Calculated properties

Task: estimate the DFT-r2SCAN result for Sn₂Au₈Ca (Immm).
Answer: D(EF) 0.30 per eV per atom

Task: estimate the DFT-r2SCAN result for CuFe₅Ti₆ (Immm).
Answer: D(EF) 0.75 per eV per atom

Q: What does DFT-r2SCAN give for HfFeSn (P-62m)?
A: The D(EF) is 0.36 per eV per atom.

Q: What does r2SCAN+rVV10 give for InLa₅S₄ (I4/m)?
A: The D(EF) is 0.40 per eV per atom.

Task: estimate the DFT-r2SCAN result for Pt₇CaSb₂P₂ (I4/mmm).
Answer: D(EF) 0.45 per eV per atom

Q: What does DFT-r2SCAN give for Hf2AlGe (P21/m)?
A: The D(EF) is 0.44 per eV per atom.

Task: estimate the DFT-r2SCAN result for Cu₂LaGe₂ (I4/mmm).
Answer: D(EF) 0.29 per eV per atom

Q: What does DFT-r2SCAN give for SnIr₆Mg₅ (Cmmm)?
A: The D(EF) is 0.36 per eV per atom.